Q: What does GGA-PBEsol give for NaSbSe$_{2}$ (R$\bar{3}$m, No. 166) ((11$\bar{2}$0) in-plane biaxial strain of +0.75%)?
A: The softest optical mode frequency at q = 0 (negative if unstable) is 72.08 cm⁻¹.

Q: What does rVV10 give for IrMnTe$_{4}$ (P2/m, No. 10)?
A: The softest optical mode frequency at q = 0 (negative if unstable) is 60.24 cm⁻¹.

Q: What does PET-OMat-S (machine-learned potential) give for Hf4Mn (I4/m)?
A: The softest optical mode frequency at q = 0 (negative if unstable) is 30.34 cm⁻¹.

Q: What does HISS give for MgCdSi2P4 (I-4) (-2.4% biaxial strain in the (001) plane)?
A: The softest optical mode frequency at q = 0 (negative if unstable) is 96.81 cm⁻¹.

Q: What does r²SCAN give for LN-type ZnSnO$_{3}$ (ε_[0001] = +0.75%, uniaxial)?
A: The softest optical mode frequency at q = 0 (negative if unstable) is 107.9 cm⁻¹, the one-third of the trace of the high-frequency dielectric tensor is 4.331 and the direction-averaged n(0) is 2.081.

Task: estimate the DFT-LDA result for cubic Pt$_{3}$Al ((110) in-plane biaxial strain of +1.6%).
Answer: softest optical mode frequency at q = 0 (negative if unstable) 93.47 cm⁻¹

Task: estimate the GGA-PBEsol result for TiNbCN (P4/mmm, No. 123) (keeping the ZrNbCN lattice).
Answer: softest optical mode frequency at q = 0 (negative if unstable) 181.0 cm⁻¹

Task: estimate the HSE result for La$_{3}$In$_{2}$ (I4/mmm, No. 139).
Answer: softest optical mode frequency at q = 0 (negative if unstable) 24.90 cm⁻¹

Task: estimate the PET-OMat-S (machine-learned potential) result for ScCuOS (P4/nmm).
Answer: softest optical mode frequency at q = 0 (negative if unstable) 20.62 cm⁻¹

Task: estimate the r²SCAN result for Be$_{5}$Pt (F$\bar{4}$3m, No. 216) (+1.12% shear deformation between [001] and [110]).
Answer: softest optical mode frequency at q = 0 (negative if unstable) 279.2 cm⁻¹

Q: What does DFT-LDA give for Pb4SSe2Te (R3m) (at 6 GPa)?
A: The softest optical mode frequency at q = 0 (negative if unstable) is 49.47 cm⁻¹.

Q: What does HSE give for CoSn2 (I4/mcm) (+3% uniaxial strain along [110], other dimensions held)?
A: The softest optical mode frequency at q = 0 (negative if unstable) is 93.61 cm⁻¹.